DFT-r2SCAN run on GaAl2As2Bi in Cm finished: V/N = 25.6 A^3/atom
r²SCAN+rVV10 run on Am1 Cs1 Hg1 Se3 in Cmcm finished: minimum mercury–selenium bond distance d_min = 2.61 Å, minimum americium–selenium bond distance d_min = 2.95 Å, minimum cesium–selenium bond distance d_min = 3.58 Å
r²SCAN+rVV10 with HSE06 band edges run on Pnma NiGe(001) on Immm CsS(010) (remark: this method failed a lab check: a barrier's change between two metals on one substrate) finished: n-type barrier height = 1.53 eV, p-type barrier height = 1.17 eV
RPBE run on Be1 Ir1(110) surface in Pm-3m finished: RPBE E_ads(N2, molecular) = -0.40 eV
CHGNet 0.3.0+D3(BJ) (machine-learned potential) run on Fe4 Ge3 Si3 in C222, under uniaxial strain of +1.5% in the [001] direction finished: V/N = 12.6 A^3/atom
r²SCAN with spin–orbit coupling run on Be1 Se2 Zn1 in Pmn2_1, CB electrons finished: Seebeck coefficient at 600 K and a carrier concentration of 1e+18 cm⁻³ = -540 μV K⁻¹, Seebeck coefficient at 600 K and a carrier concentration of 1e+19 cm⁻³ = -359 μV K⁻¹, Seebeck coefficient at 600 K and a carrier concentration of 1e+20 cm⁻³ = -235 μV K⁻¹, Seebeck coefficient at 600 K and a carrier concentration of 1e+21 cm⁻³ = -111 μV K⁻¹
DFT-r2SCAN run on pyrite-type SiN2, at 600 kelvin finished: lattice thermal conductivity = 89 W m-1 K-1, isotopically pure κph = 92 W m-1 K-1, lattice thermal conductivity including grain-boundary scattering (100 nm grains) = 54 W m-1 K-1, lattice thermal diffusivity αL = 19 mm²/s, heat capacity at constant volume (Cv) = 4.56 MJ/(m³ K), anharmonic phonon line width in % of frequency (heat-capacity-weighted average) = 0.51
DFT-r2SCAN run on Cu2 F8 Na1 Nd1 in I422 (remark: 4f levels left out) finished: E_hull = 4 meV per atom, calculated density = 4.78 g/cm3, total magnetic moment μ_tot excluding 4f electrons = 0.00 μB per formula unit
r²SCAN with spin–orbit coupling run on CuCd2GaTe4 in I-42m (remark: The undoped crystal's own electrons and holes change the coefficient by 10 μV/K or more up to 10¹⁹ per cm³ at 900 K, and the second set's often at heavier doping and lower temperature too. Those values hang on the gap, and on giving electrons and holes the same relaxation time. r2SCAN usually makes a gap too narrow. HSE06 gives these bands a gap of 1.09 eV) finished: intrinsic a-axis conductivity normalised by the relaxation time τ at 600 K = 0.0081 ×10¹⁸ per Ω m s, intrinsic a-axis conductivity normalised by the relaxation time τ at 900 K = 0.11 ×10¹⁸ per Ω m s, intrinsic electrical conductivity in the c direction divided by the relaxation time at 600 K = 0.0071 ×10¹⁸ per Ω m s, intrinsic electrical conductivity in the c direction divided by the relaxation time at 900 K = 0.089 ×10¹⁸ per Ω m s
DFT-r2SCAN run on Al4 C4 Th1 in P-3m1 finished: calculated density = 5.44 g/cm3, decomposition energy (negative if stable) = 126 meV per atom, cohesive energy per atom = 5.85 eV atom⁻¹, density of states at the Fermi level = 0.16 per eV per atom
AM05 run on Mg1 Rh2 S4 in Fd-3m finished: electron effective mass m* = 0.38 m_e
r²SCAN with HSE06 band edges run on rhodium monotelluride in contact with silicon(111) (remark: this method failed its lab check) finished: n-type barrier height = 0.30 eV, p-type barrier height = 0.82 eV
HSE06 with spin–orbit coupling run on Zn2Ga2O5 in R3m, electrons finished: Seebeck coefficient at 900 K and a carrier concentration of 1e+18 cm⁻³ = -465 μV K⁻¹, Seebeck coefficient at 900 K and a carrier concentration of 1e+19 cm⁻³ = -270 μV K⁻¹, Seebeck coefficient at 900 K and a carrier concentration of 1e+20 cm⁻³ = -105 μV K⁻¹
r²SCAN+rVV10 run on amorphous Ta58Ge30Zr12 oxide (remark: a learned potential made the glass) finished: cv (harmonic, 500 K) = 0.410 J/g·K, cv (harmonic, 600 K) = 0.426 J/g·K
DFT-r2SCAN run on In2 Yb1 in P6_3/mmc finished: plasma frequency along the a axis = 2.7 eV, plasma frequency ωp along c = 1.7 eV
DFT-r2SCAN run on Lu1 O16 Sc2 Ta4 Y1 in C2 finished: Lu–neighbour distance averaged over the 8 closest atoms = 2.312 Å, Y–neighbour distance averaged over the 8 closest atoms = 2.334 Å
r²SCAN+rVV10 with HSE06 band edges run on Al2 Mg2 S5 in P-3m1, thulium substitutional on magnesium, growth conditions giving the lowest defect formation energy finished: energy of defect formation with the Fermi level at the gap centre = -0.59 eV
DFT-r2SCAN run on Al1 As1 In2 P2 in Cm, under 1.5 GPa finished: frequency of the lowest Γ-point optical mode (negative values denote imaginary frequencies) = 44.91 cm-1
r²SCANh run on N6 Ti2 Zn3 Zr1 in P31m finished: theoretical Eg (direct) = 2.70 eV, theoretical band gap with SOC = 2.39 eV, calculated density = 5.82 g/cm3, decomposition energy (negative if stable) = 42 meV per atom
EAM (force field) run on Pt3CuAl2 in P3m1, +2.4% biaxial strain in the (0001) plane (remark: doubtful: it relaxed to a cell whose proportions differ from the given one's by over 8%) finished: V/N = 14.9 A^3/atom
DFT-r2SCAN run on Ba1 In2 O4 in P2_1/c finished: elastic constant C46 = 7.5 GPa
r²SCAN+rVV10 run on La2 Se4 Zn1 in Fd-3m finished: E_hull = 192 meV per atom, cohesive energy per atom = 4.72 eV atom⁻¹, calculated density = 5.22 g/cm3; vs lab value: La2 Se4 Zn1 (phase not stated): density 5.68 g/cm³ (calculated (crystallographic) density)
DFT-r2SCAN run on B3 C1 La2 in Imm2 finished: V/N = 12.9 A^3/atom
DFT-r2SCAN run on Al3 La5 Mg1 in P6_3/mcm finished: density of states at the Fermi level = 1.00 per eV per atom
DFT-HSE06 run on Cd1 F6 Ni1 Rb2 in Fm-3m, indium substitutional on nickel, 1 out of 4 (remark: not the ground state; doubtful: the moment doesn't fit the electron count, so bands are partly filled on this k-mesh) finished: theoretical largest eigenvalue gap in the neighborhood of the Fermi level = 4.639 eV, theoretical energy of the lowest unoccupied state relative to the highest occupied state = 0.000 eV, net magnetic moment of the simulation cell (spin only) = 5.754 μ_B, maximum site-projected spin moment = 1.769 μ_B
DFT-r2SCAN run on In1 La3 Y1 in Cmcm finished: per-atom electron population of the occupied In(5s) states = 1.2, DOS-weighted average of E − EF over occupied In 5s states = -5.35 eV, per-atom electron population of the occupied In(5p) states = 2.2, DOS-weighted average of E − EF over occupied In 5p states = -1.44 eV
r²SCAN+rVV10 shifted to the HSE06 gap run on CsLiPuCl4 in P21/m finished: long-wavelength refractive index = 2.13, high-frequency dielectric constant = 4.54, refractive index n (λ = 589 nm) = 1.71, optical birefringence (λ → ∞) = 0.602, Δn(589 nm) = 0.663, direct optical absorption onset E_onset at 1 μm⁻¹ = 1.31 eV
DFT-r2SCAN run on N1 O1 P1 in P3_2 finished: V/N = 11.2 A^3/atom
r²SCAN+U run on Cs1 F6 Mo1 Zn1 in Imma finished: minimum zinc–fluorine bond distance d_min = 1.96 Å, minimum molybdenum–fluorine bond distance d_min = 2.05 Å, minimum cesium–fluorine bond distance d_min = 3.12 Å
DFT-r2SCAN run on Na1 O8 Rb1 Re2 in C2/m finished: splitting of the top two valence bands = 0.00 eV
DFT-r2SCAN run on Al1 Rh1 Sc1 in P-62m finished: principal EFG component Vzz at the Sc site = -1.09 ×10²¹ V/m², scandium electric field gradient (EFG) asymmetry parameter = 0.05, absolute value of the nuclear quadrupole coupling constant of scandium = 5.82 MHz, highest ν_NQR(Sc) = 1.25 MHz, principal EFG component Vzz at the Al site = -0.82 ×10²¹ V/m², aluminum electric field gradient (EFG) asymmetry parameter = 0.65
r²SCAN+rVV10 run on Ba1 Eu1 I4 in C2/c finished: electron effective mass at 2° from the c axis = 1.4 m_e, electron effective mass along the b axis = 2.8 m_e, electron mass in a direction 2° away from the perpendicular to the b–c plane = 3.0 m_e